Computed values

Task: estimate the r2SCAN+rVV10 result for the tantalum nitride (100)/monolayer WSSe (S side down) contact.
Answer: energy per unit area to separate the interface into unrelaxed slabs 1.440 J/m², interlayer distance 2.657 angstrom, contact work function 3.124 eV and E<sub>vac</sub>(with sheet) − E<sub>vac</sub>(without sheet) 0.720 eV

Task: estimate the r2SCAN+rVV10 result for monolayer HfSe2 on Bi(01-12).
Answer: energy per unit area to separate the interface into unrelaxed slabs 0.352 J/m², interlayer distance 3.45 angstrom, contact work function 4.26 eV and E<sub>vac</sub>(with sheet) − E<sub>vac</sub>(without sheet) 0.703 eV

Q: What does r2SCAN+rVV10 give for the platinum (111)/monolayer zirconium triselenide contact (remark: the sheet didn't stay whole)?
A: The energy per unit area to separate the interface into unrelaxed slabs is 1.785 J/m², the interlayer distance is 2.417 angstrom, the contact work function is 5.799 eV and the E<sub>vac</sub>(with sheet) − E<sub>vac</sub>(without sheet) is -0.826 eV.

Task: estimate the r2SCAN+rVV10 result for the indium (101)/monolayer zirconium disulfide contact.
Answer: energy per unit area to separate the interface into unrelaxed slabs 0.575 J/m², interlayer distance 2.878 angstrom, contact work function 3.903 eV and E<sub>vac</sub>(with sheet) − E<sub>vac</sub>(without sheet) 1.327 eV

Task: estimate the r2SCAN+rVV10 result for the zirconium nitride (100)/monolayer molybdenum ditelluride contact.
Answer: energy per unit area to separate the interface into unrelaxed slabs 1.14 J/m², interlayer distance 3.14 angstrom, contact work function 2.20 eV and E<sub>vac</sub>(with sheet) − E<sub>vac</sub>(without sheet) 1.94 eV

Q: What does r2SCAN+rVV10 give for the 1T-TaS<sub>2</sub>/monolayer hafnium diselenide contact?
A: The energy per unit area to separate the interface into unrelaxed slabs is 0.272 J/m², the interlayer distance is 3.276 angstrom and the contact work function is 5.185 eV.

Task: estimate the r2SCAN+rVV10 result for monolayer Bi2Se3 on Ru(11-20) (remark: the sheet didn't stay whole).
Answer: energy per unit area to separate the interface into unrelaxed slabs 4.838 J/m², interlayer distance 1.383 angstrom, contact work function 4.475 eV and E<sub>vac</sub>(with sheet) − E<sub>vac</sub>(without sheet) 0.588 eV

Q: What does r2SCAN+rVV10 give for the aluminum (111)/monolayer platinum diselenide contact?
A: The energy per unit area to separate the interface into unrelaxed slabs is 0.676 J/m², the interlayer distance is 2.581 angstrom and the contact work function is 4.084 eV.

Q: What does r2SCAN+rVV10 give for monolayer WSSe (S side down) on NiTe2?
A: The energy per unit area to separate the interface into unrelaxed slabs is 0.294 J/m², the interlayer distance is 3.455 angstrom, the contact work function is 4.656 eV and the E<sub>vac</sub>(with sheet) − E<sub>vac</sub>(without sheet) is -0.667 eV.

Task: estimate the r2SCAN+rVV10 result for the PtTe/monolayer phosphorene contact.
Answer: energy per unit area to separate the interface into unrelaxed slabs 0.334 J/m², interlayer distance 3.44 angstrom, contact work function 4.76 eV and E<sub>vac</sub>(with sheet) − E<sub>vac</sub>(without sheet) 0.0731 eV

Task: estimate the r2SCAN+rVV10 result for the Ti<sub>2</sub>CCl<sub>2</sub>/monolayer zirconium disulfide contact.
Answer: energy per unit area to separate the interface into unrelaxed slabs 0.243 J/m², interlayer distance 3.318 angstrom, contact work function 4.645 eV and E<sub>vac</sub>(with sheet) − E<sub>vac</sub>(without sheet) 0.668 eV

Task: estimate the r2SCAN+rVV10 result for monolayer GeSe on Mo(100) (remark: the sheet didn't stay whole).
Answer: energy per unit area to separate the interface into unrelaxed slabs 4.761 J/m², contact work function 3.917 eV and E<sub>vac</sub>(with sheet) − E<sub>vac</sub>(without sheet) 0.698 eV

Task: estimate the r2SCAN+rVV10 result for the niobium disulfide/monolayer tin selenide contact.
Answer: energy per unit area to separate the interface into unrelaxed slabs 0.486 J/m², interlayer distance 2.96 angstrom, contact work function 6.27 eV and E<sub>vac</sub>(with sheet) − E<sub>vac</sub>(without sheet) -1.36 eV

Q: What does r2SCAN+rVV10 give for the molybdenum (110)/monolayer α-In<sub>2</sub>Se<sub>3</sub> (tetrahedral indium down) contact (remark: the sheet didn't stay whole)?
A: The energy per unit area to separate the interface into unrelaxed slabs is 5.14 J/m², the interlayer distance is 1.94 angstrom, the contact work function is 4.68 eV and the E<sub>vac</sub>(with sheet) − E<sub>vac</sub>(without sheet) is 0.930 eV.

Task: estimate the r2SCAN+rVV10 result for the dicalcium nitride/monolayer tin disulfide contact (remark: the sheet didn't stay whole).
Answer: energy per unit area to separate the interface into unrelaxed slabs 2.770 J/m², interlayer distance 2.197 angstrom, contact work function 3.602 eV and E<sub>vac</sub>(with sheet) − E<sub>vac</sub>(without sheet) 1.447 eV

Q: What does r2SCAN+rVV10 give for the PdBi<sub>2</sub>/monolayer germanium monosulfide contact?
A: The energy per unit area to separate the interface into unrelaxed slabs is 0.409 J/m², the interlayer distance is 3.273 angstrom, the contact work function is 3.855 eV and the E<sub>vac</sub>(with sheet) − E<sub>vac</sub>(without sheet) is 0.237 eV.

Q: What does r2SCAN+rVV10 give for the zirconium nitride (100)/monolayer palladium diselenide contact (remark: the sheet didn't stay whole)?
A: The energy per unit area to separate the interface into unrelaxed slabs is 3.11 J/m², the interlayer distance is 2.70 angstrom, the contact work function is 2.17 eV and the E<sub>vac</sub>(with sheet) − E<sub>vac</sub>(without sheet) is 2.74 eV.

Q: What does r2SCAN+rVV10 give for the rhodium (111)/monolayer platinum ditelluride contact?
A: The energy per unit area to separate the interface into unrelaxed slabs is 2.040 J/m², the interlayer distance is 2.34 angstrom, the contact work function is 5.276 eV and the E<sub>vac</sub>(with sheet) − E<sub>vac</sub>(without sheet) is -0.501 eV.

Q: What does r2SCAN+rVV10 give for the molybdenum disilicide (110)/monolayer palladium diselenide contact (remark: the sheet didn't stay whole)?
A: The energy per unit area to separate the interface into unrelaxed slabs is 2.123 J/m², the interlayer distance is 2.59 angstrom, the contact work function is 4.171 eV and the E<sub>vac</sub>(with sheet) − E<sub>vac</sub>(without sheet) is 0.780 eV.

Q: What does r2SCAN+rVV10 give for monolayer ZrS3 on NbSe2?
A: The energy per unit area to separate the interface into unrelaxed slabs is 0.282 J/m², the interlayer distance is 3.353 angstrom, the contact work function is 5.779 eV and the E<sub>vac</sub>(with sheet) − E<sub>vac</sub>(without sheet) is -0.118 eV.

Q: What does r2SCAN+rVV10 give for the nickel monoaluminide (110)/monolayer phosphorene contact?
A: The energy per unit area to separate the interface into unrelaxed slabs is 1.45 J/m², the interlayer distance is 2.28 angstrom, the contact work function is 4.88 eV and the E<sub>vac</sub>(with sheet) − E<sub>vac</sub>(without sheet) is -0.270 eV.

Task: estimate the r2SCAN+rVV10 result for the gallium (010)/monolayer tungsten diselenide contact.
Answer: energy per unit area to separate the interface into unrelaxed slabs 0.418 J/m², interlayer distance 2.997 angstrom and contact work function 4.723 eV

Q: What does r2SCAN+rVV10 give for the gold (100)/monolayer tungsten disulfide contact?
A: The energy per unit area to separate the interface into unrelaxed slabs is 0.654 J/m², the interlayer distance is 2.781 angstrom, the contact work function is 5.188 eV and the E<sub>vac</sub>(with sheet) − E<sub>vac</sub>(without sheet) is -0.492 eV.

Task: estimate the r2SCAN+rVV10 result for the ruthenium (10-11)/monolayer molybdenum diselenide contact.
Answer: energy per unit area to separate the interface into unrelaxed slabs 1.490 J/m², interlayer distance 2.269 angstrom, contact work function 5.076 eV and E<sub>vac</sub>(with sheet) − E<sub>vac</sub>(without sheet) -0.493 eV